1. BaCaPtAs₂ (#62): r²SCAN magnetic moment 0.00 μB/formula unit
2. half-Heusler YPdSb (F-43m): r²SCAN magnetic moment 0.00 μB/formula unit
3. ScMnS₂ (#123): MS-PBEl (remark: another spin order may be lower) magnetic moment 4.36 μB/formula unit
4. K2LiMnF6 (I4/mmm): PBE+U magnetic moment 0.00 μB/formula unit
5. V₂Mn₃Ge₃ (#193): r²SCAN magnetic moment 9.9 μB/formula unit
6. CaGe₂ (calcium digermanide) (#141): r²SCAN magnetic moment 0.00 μB/formula unit
7. Sr4Bi2Se (I-42d): r²SCAN magnetic moment 0.00 μB/formula unit
8. Si₃As₄ (#215): r²SCAN magnetic moment 0.00 μB/formula unit
9. Cs₂ZnBr₄ (cesium tetrabromozincate) (#62): r2SCAN+rVV10 magnetic moment 0.00 μB/formula unit
10. Th₂MgH₆ (#139): r2SCAN+rVV10 magnetic moment 0.00 μB/formula unit
11. NiAlO₂ (#11): r2SCAN+U magnetic moment 0.00 μB/formula unit
12. Cs2U2TiS6 (C2/m): r2SCAN+rVV10 magnetic moment 6.00 μB/formula unit
13. LaPtAl₄Si₂ (#123): GGA-PBE magnetic moment 0.00 μB/formula unit
14. K₂Ba₃Nb₂Re₂O₁₃ (#12): r²SCAN magnetic moment 0.00 μB/formula unit
15. Cs2CrPu2S6 (C2/m): r2SCAN+rVV10 magnetic moment 12.00 μB/formula unit
16. BiNBr₃ (#22): r²SCAN magnetic moment 0.00 μB/formula unit
17. Cs₂PuI₄Br₂ (#12): r2SCAN+U magnetic moment 0.00 μB/formula unit
18. SmCoGa₄ (#63): r2SCAN+rVV10 (remark: 4f moments left out) magnetic moment 0.00 μB/formula unit
19. FeCoB₈ (#31): r²SCAN magnetic moment 1.51 μB/formula unit
20. Tl₃W₂Cl₉ (#194): r2SCAN+U+rVV10 magnetic moment 0.00 μB/formula unit
21. Zr₄Cr₂IrRh (#123): LDA (remark: another spin order may be lower) magnetic moment 1.47 μB/formula unit
22. Ti₄CrAlN₂ (#187): AM05 (remark: another spin order may be lower) magnetic moment 2.45 μB/formula unit
23. double perovskite La₂FeCrO₆ (#14): r2SCAN+U magnetic moment 2.0 μB/formula unit
24. NiHf₂S₄ (#227): r²SCAN magnetic moment 0.00 μB/formula unit